Calculated properties

Bi2GaCa2 in Cmc2_1
functional: r2SCAN+rVV10
E_hull: 89 meV/atom
atomization energy per atom: 3.20 eV per atom
total DOS at the Fermi energy: 0.14 per eV per atom
unrenormalized Sommerfeld coefficient γ0: 1.65 mJ/(mol K²)
calculated density: 6.34 g/cm^3
heat of formation with spin-orbit effects included: -0.667 eV per atom

rock-salt YS in Fm-3m
functional: r2SCAN
E_hull: 0.0 meV/atom
atomization energy per atom: 5.80 eV per atom
total DOS at the Fermi energy: 0.45 per eV per atom
unrenormalized Sommerfeld coefficient γ0: 2.12 mJ/(mol K²)
calculated density: 4.76 g/cm^3
measured: Sommerfeld coefficient 3 mJ/(mol K²) (single crystal, uncertainty 0.001, thermal relaxation calorimetry), density 4.83 g/cm³

InPt2Pu2 in P4/mbm
functional: r2SCAN
E_hull: 1 meV/atom
atomization energy per atom: 5.02 eV per atom
total DOS at the Fermi energy: 1.02 per eV per atom
unrenormalized Sommerfeld coefficient γ0: 12.00 mJ/(mol K²)
calculated density: 14.47 g/cm^3
heat of formation with spin-orbit effects included: -0.947 eV per atom

Ba3BiO6 in P21/c
functional: r2SCAN
E_hull: 70 meV/atom
atomization energy per atom: 4.68 eV per atom
total DOS at the Fermi energy: 0.39 per eV per atom
unrenormalized Sommerfeld coefficient γ0: 9.2 mJ/(mol K²)
calculated density: 6.47 g/cm^3
heat of formation with spin-orbit effects included: -2.088 eV per atom

Sr3Co3N5 in P-1
functional: r2SCAN
E_hull: 82 meV/atom
atomization energy per atom: 4.39 eV per atom
total DOS at the Fermi energy: 0.29 per eV per atom
unrenormalized Sommerfeld coefficient γ0: 7.4 mJ/(mol K²)
calculated density: 5.37 g/cm^3

Co5Fe11 in P4/mmm
functional: r2SCAN
E_hull: 4 meV/atom
atomization energy per atom: 4.84 eV per atom
total DOS at the Fermi energy: 0.39 per eV per atom
unrenormalized Sommerfeld coefficient γ0: 14.9 mJ/(mol K²)
calculated density: 8.25 g/cm^3

Rh3MnMg2 in Cmmm
functional: r2SCAN
E_hull: 0.0 meV/atom
atomization energy per atom: 4.30 eV per atom
total DOS at the Fermi energy: 0.47 per eV per atom
unrenormalized Sommerfeld coefficient γ0: 6.66 mJ/(mol K²)
calculated density: 7.93 g/cm^3

InCu3La3 in Cmcm
functional: r2SCAN
E_hull: 34 meV/atom
atomization energy per atom: 3.99 eV per atom
total DOS at the Fermi energy: 0.87 per eV per atom
unrenormalized Sommerfeld coefficient γ0: 14.42 mJ/(mol K²)
calculated density: 7.09 g/cm^3

Pd3NiZr3As4 in Pm
functional: r2SCAN
E_hull: 19 meV/atom
atomization energy per atom: 5.04 eV per atom
total DOS at the Fermi energy: 0.12 per eV per atom
unrenormalized Sommerfeld coefficient γ0: 3.0 mJ/(mol K²)
calculated density: 8.07 g/cm^3

GaPtRhHf in I-4m2
functional: r2SCAN
E_hull: 53 meV/atom
atomization energy per atom: 6.06 eV per atom
total DOS at the Fermi energy: 0.12 per eV per atom
unrenormalized Sommerfeld coefficient γ0: 1.12 mJ/(mol K²)
calculated density: 14.45 g/cm^3
heat of formation with spin-orbit effects included: -0.970 eV per atom

HfAu2Zn in P63/mmc
functional: r2SCAN
E_hull: 30 meV/atom
atomization energy per atom: 4.11 eV per atom
total DOS at the Fermi energy: 0.56 per eV per atom
unrenormalized Sommerfeld coefficient γ0: 5.32 mJ/(mol K²)
calculated density: 14.68 g/cm^3
heat of formation with spin-orbit effects included: -0.478 eV per atom

InGaSn4 in Immm
functional: r2SCAN
E_hull: 172 meV/atom
atomization energy per atom: 2.87 eV per atom
total DOS at the Fermi energy: 0.43 per eV per atom
unrenormalized Sommerfeld coefficient γ0: 6.06 mJ/(mol K²)
calculated density: 7.02 g/cm^3
heat of formation with spin-orbit effects included: 0.176 eV per atom

Np2Se in P-3m1
functional: r2SCAN
E_hull: 151 meV/atom
atomization energy per atom: 4.80 eV per atom
total DOS at the Fermi energy: 0.32 per eV per atom
unrenormalized Sommerfeld coefficient γ0: 2.25 mJ/(mol K²)
calculated density: 15.41 g/cm^3
heat of formation with spin-orbit effects included: -1.010 eV per atom

PtPd5Ba8 in I-4
functional: r2SCAN
E_hull: 27 meV/atom
atomization energy per atom: 3.60 eV per atom
total DOS at the Fermi energy: 0.42 per eV per atom
unrenormalized Sommerfeld coefficient γ0: 13.9 mJ/(mol K²)
calculated density: 6.47 g/cm^3
heat of formation with spin-orbit effects included: -0.547 eV per atom

CoMn2Cr in P4/mmm
functional: r2SCAN
E_hull: 12 meV/atom
atomization energy per atom: 3.83 eV per atom
total DOS at the Fermi energy: 0.23 per eV per atom
unrenormalized Sommerfeld coefficient γ0: 2.20 mJ/(mol K²)
calculated density: 7.28 g/cm^3

In5CoTm in P4/mmm
functional: r2SCAN
E_hull: 1 meV/atom
total DOS at the Fermi energy: 0.34 per eV per atom
unrenormalized Sommerfeld coefficient γ0: 5.53 mJ/(mol K²)
calculated density: 8.80 g/cm^3

Rh2Mg5 in P6_3/mmc
functional: r2SCAN
E_hull: 8 meV/atom
atomization energy per atom: 3.15 eV per atom
total DOS at the Fermi energy: 0.34 per eV per atom
unrenormalized Sommerfeld coefficient γ0: 5.67 mJ/(mol K²)
calculated density: 4.29 g/cm^3

Ir4Ru3Fe in C2/m
functional: r2SCAN
E_hull: 74 meV/atom
atomization energy per atom: 6.52 eV per atom
total DOS at the Fermi energy: 0.88 per eV per atom
unrenormalized Sommerfeld coefficient γ0: 16.64 mJ/(mol K²)
calculated density: 17.02 g/cm^3
heat of formation with spin-orbit effects included: -0.023 eV per atom

Pd3Ni4Mo in I4/mmm
functional: r2SCAN
E_hull: 97 meV/atom
atomization energy per atom: 4.53 eV per atom
total DOS at the Fermi energy: 0.75 per eV per atom
unrenormalized Sommerfeld coefficient γ0: 14.24 mJ/(mol K²)
calculated density: 10.6 g/cm^3

Pu3CeK3Se8 in R-3m
functional: r2SCAN+rVV10
E_hull: 25 meV/atom
atomization energy per atom: 4.48 eV per atom
total DOS at the Fermi energy: 0.90 per eV per atom
unrenormalized Sommerfeld coefficient γ0: 31.8 mJ/(mol K²)
calculated density: 5.67 g/cm^3
heat of formation with spin-orbit effects included: -1.820 eV per atom

AgSc4S2 in Cmcm
functional: r2SCAN
E_hull: 7 meV/atom
atomization energy per atom: 4.86 eV per atom
total DOS at the Fermi energy: 0.48 per eV per atom
unrenormalized Sommerfeld coefficient γ0: 7.98 mJ/(mol K²)
calculated density: 4.19 g/cm^3

Ga3Pd2Zr2 in C2/m
functional: r2SCAN
E_hull: 76 meV/atom
atomization energy per atom: 4.70 eV per atom
total DOS at the Fermi energy: 0.38 per eV per atom
unrenormalized Sommerfeld coefficient γ0: 6.23 mJ/(mol K²)
calculated density: 8.44 g/cm^3

Ca6MgAu2 in Immm
functional: r2SCAN
E_hull: 22 meV/atom
atomization energy per atom: 2.78 eV per atom
total DOS at the Fermi energy: 0.79 per eV per atom
unrenormalized Sommerfeld coefficient γ0: 16.74 mJ/(mol K²)
calculated density: 3.83 g/cm^3
heat of formation with spin-orbit effects included: -0.456 eV per atom

Sr2IrPtIn4 in Amm2
functional: r2SCAN
E_hull: 0.0 meV/atom
atomization energy per atom: 3.91 eV per atom
total DOS at the Fermi energy: 0.41 per eV per atom
unrenormalized Sommerfeld coefficient γ0: 7.76 mJ/(mol K²)
calculated density: 8.68 g/cm^3
heat of formation with spin-orbit effects included: -0.651 eV per atom

Ga2Ir4Sr3 in C2/m
functional: r2SCAN
E_hull: 58 meV/atom
atomization energy per atom: 4.87 eV per atom
total DOS at the Fermi energy: 0.40 per eV per atom
unrenormalized Sommerfeld coefficient γ0: 8.46 mJ/(mol K²)
calculated density: 9.51 g/cm^3
heat of formation with spin-orbit effects included: -0.472 eV per atom

V4Sc2Ge3C3 in C2/c
functional: r2SCAN
E_hull: 54 meV/atom
atomization energy per atom: 5.74 eV per atom
total DOS at the Fermi energy: 0.58 per eV per atom
unrenormalized Sommerfeld coefficient γ0: 16.3 mJ/(mol K²)
calculated density: 5.83 g/cm^3

Co2YbSi2 in I4/mmm
functional: r2SCAN
E_hull: 0.0 meV/atom
atomization energy per atom: 4.84 eV per atom
total DOS at the Fermi energy: 0.81 per eV per atom
unrenormalized Sommerfeld coefficient γ0: 9.50 mJ/(mol K²)
calculated density: 8.08 g/cm^3
heat of formation with spin-orbit effects included: -0.691 eV per atom

Pd5Rh2Fe4 in C2/m
functional: r2SCAN
E_hull: 77 meV/atom
atomization energy per atom: 4.66 eV per atom
total DOS at the Fermi energy: 0.59 per eV per atom
unrenormalized Sommerfeld coefficient γ0: 15.4 mJ/(mol K²)
calculated density: 10.38 g/cm^3

Sn4ZnRh2 in R-3m
functional: r2SCAN
E_hull: 41 meV/atom
atomization energy per atom: 3.95 eV per atom
total DOS at the Fermi energy: 0.37 per eV per atom
unrenormalized Sommerfeld coefficient γ0: 6.16 mJ/(mol K²)
calculated density: 8.50 g/cm^3
heat of formation with spin-orbit effects included: -0.320 eV per atom

Co2Fe3 in R-3m
functional: r2SCAN
E_hull: 33 meV/atom
atomization energy per atom: 4.85 eV per atom
total DOS at the Fermi energy: 0.42 per eV per atom
unrenormalized Sommerfeld coefficient γ0: 4.95 mJ/(mol K²)
calculated density: 8.27 g/cm^3

Pd3RhMg4 in R-3m
functional: r2SCAN
E_hull: 2 meV/atom
atomization energy per atom: 3.76 eV per atom
total DOS at the Fermi energy: 0.23 per eV per atom
unrenormalized Sommerfeld coefficient γ0: 4.40 mJ/(mol K²)
calculated density: 7.03 g/cm^3

InCu2Sr in R-3m
functional: r2SCAN
E_hull: 72 meV/atom
atomization energy per atom: 3.21 eV per atom
total DOS at the Fermi energy: 0.49 per eV per atom
unrenormalized Sommerfeld coefficient γ0: 4.64 mJ/(mol K²)
calculated density: 5.91 g/cm^3